Simulation summary

With r2SCAN+rVV10, we obtain for hexagonal HgO (P3121) a formation enthalpy of -0.45 eV per atom. Experimentally, HgO (P3121) has a formation enthalpy of -89.54 kJ/mol (red hexagonal).
With rev-vdW-DF2, we obtain for triclinic Ga2Sb2TeS3Se2 (P1, No. 1) (remark: doubtful: it includes the strain energy of another functional's geometry) a formation enthalpy of -0.34 eV per atom.
With r²SCAN, we obtain for tetragonal YHfAg4 (P4/mmm, No. 123) a formation enthalpy of -0.14 eV per atom.
Calculations on cubic Li2NiPdH6 (Fm-3m, No. 225) with r²SCAN yield a formation enthalpy of -0.29 eV per atom.
With r2SCAN+rVV10, we obtain for trigonal LaAuSb (P3m1, No. 156) a formation enthalpy of -1.05 eV per atom.
With r2SCAN+rVV10, we obtain for rock-salt NbC (Fm-3m) a formation enthalpy of -0.67 eV per atom. As measured, it has a formation enthalpy of -0.72 eV/atom (298 K).
With r²SCAN, we obtain for hexagonal La3IrAl3Sn2 (P-62m, No. 189) a formation enthalpy of -0.80 eV per atom.
Calculations on BaAg2SnS4 (I222) with revPBE+D3 yield a formation enthalpy of -0.80 eV per atom.
Calculations on Pd4Al (I4/m) with RPA@r2SCAN yield a formation enthalpy of -0.53 eV per atom.
Calculations on rhombohedral Nb2O3 (R-3, No. 148) with SevenNet-l3i5+D3(BJ) (machine-learned potential) yield a formation enthalpy of -2.24 eV per atom.
Calculations on monoclinic LiMgAlSe3 (Cm, No. 8) with r²SCAN yield a formation enthalpy of -1.31 eV per atom.
Calculations on orthorhombic RbLiAg2Br4 (I222, No. 23) with r2SCAN+rVV10 yield a formation enthalpy of -1.13 eV per atom.